Within r2SCAN, MgCo2Zn3Si2 in P3m1 is found to have a conventional cell volume of 107.7 Å³ and a number of formula units Z of 1. Ca2YPt7P3 in I-4m2 was studied in r2SCAN, where its unit cell volume (26 atoms) equals 456.0 Å³. Within HSE06, Ge5SSeTe3 in R3m (remark: doubtful: two programs disagree under PBEsol) is found to have a volume of the conventional unit cell (hexagonal axes) of 1068 Å³ and a number of atoms in the cell of 30. Mn3Al4Si2 in C2 was studied in r2SCAN, where its conventional cell volume equals 466.2 Å³, its number of atoms in the cell equals 36 and its volume per atom equals 12.95 Å³. Within PET-OMAD-S+D3(BJ) (machine-learned potential), Al2S3 (aluminium sulfide) in Cc is found to have a cell volume V of 402.8 Å³ and a number of formula units Z of 4. Within PET-MAD-S 1.6 (machine-learned potential), Sn5CGe4 in I-4 is found to have a conventional cell volume of 514.4 Å³, a number of formula units Z of 2 and a volume per atom of 25.72 Å³. Within r2SCAN, Mg3ZnO4 in I-42m is found to have a cell volume V of 189.0 Å³ and a number of formula units Z of 2. K4ZnCd3O6 in P1 was studied in PBEsol, where its cell volume V equals 242.2 Å³, its number of formula units Z equals 1 and its volume per atom equals 17.30 Å³. Within r2SCAN, Na2ZnS2 in Ibam is found to have a unit cell volume of 414.8 Å³ and a number of formula units Z of 4. LiMnCl3 in P1 was studied in r2SCAN, where its cell volume equals 410.2 Å³ and its number of atoms in the cell equals 20. LaRh6GaGe3 in P-6m2 was studied in r2SCAN, where its volume of the conventional unit cell equals 173.2 Å³, its number of formula units Z equals 1 and its volume per atom equals 15.75 Å³. Within PBEsol, glaserite K3NaS2O8 is found to have a cell volume V of 202.9 Å³ and a number of formula units Z of 1. TaZrSe3Te in P3m1 was studied in rev-vdW-DF2, where its unit cell volume equals 149.5 Å³ and its number of atoms in the cell equals 6. Within PBE, C14 zirconium dialuminide in P6_3/mmc is found to have a cell volume V of 212.5 Å³ and a number of atoms in the cell of 12. RbRu3O5N in P21/m was studied in r2SCAN+rVV10, where its conventional cell volume (Z = 2) equals 297.0 Å³. TiPt2Se6 in C2/m was studied in rev-vdW-DF2, where its volume of the conventional unit cell equals 395.3 Å³ and its number of atoms in the cell equals 18. Within r2SCAN, LiZrPtGa in F-43m is found to have a cell volume of 251.2 Å³ and a number of formula units Z of 4. Within r2SCAN, LiPd2GaSe4 in P4/nmm is found to have a unit cell volume of 358.6 Å³ and a number of formula units Z of 2. Within r2SCAN, In3Ga4P7 in R3m is found to have a unit cell volume (hexagonal axes) of 948.2 Å³ and a number of atoms in the cell of 42. BiSc2I2 in R-3m was studied in r2SCAN+D4, where its volume of the conventional unit cell (hexagonal axes, Z = 3) equals 472.8 Å³ and its volume per atom equals 31.52 Å³. Ti2CoIrGe2 in Pmc2_1 was studied in HSE06, where its volume of the conventional unit cell equals 171.3 Å³ and its number of formula units Z equals 2. Within optB88-vdW, Li2InGaS4 in I-4 is found to have a conventional cell volume of 348.2 Å³ and a number of formula units Z of 2. Zr2PdNi3In2 in P-4m2 was studied in HSE06, where its unit cell volume equals 128.2 Å³ and its number of atoms in the cell equals 8. Ga3AlInAsSb4 in Cm was studied in r2SCAN, where its unit cell volume (20 atoms) equals 574.7 Å³ and its volume per atom equals 28.73 Å³. Within r2SCAN+rVV10, neighborite (sodium magnesium fluoride) is found to have a cell volume V of 219.5 Å³ and a number of atoms in the cell of 20. Within PBE, ScBC3 in Pbam is found to have a unit cell volume (20 atoms) of 177.6 Å³. WRe in Cmmm was studied in SevenNet-l3i5 (machine-learned potential), where its cell volume (4 atoms) equals 62.59 Å³ and its volume per atom equals 15.65 Å³. Within r2SCAN+D3(BJ), Sn2S3 (tin sesquisulfide) in C2/m is found to have a unit-cell volume (Z = 2) of 230.4 Å³. Ca2MgS3 in Cc was studied in r2SCAN, where its volume of the conventional unit cell equals 670.8 Å³ and its number of atoms in the cell equals 24. Ti2Ru in P-3m1 was studied in PBEsol, where its conventional cell volume equals 88.40 Å³, its number of formula units Z equals 2 and its volume per atom equals 14.73 Å³. Within r2SCAN, Ag2IrF6 in C2/m is found to have a cell volume of 265.5 Å³ and a number of formula units Z of 2. Within PBE, CdAlCrS4 in Imma is found to have a cell volume of 552.0 Å³ and a number of atoms in the cell of 28.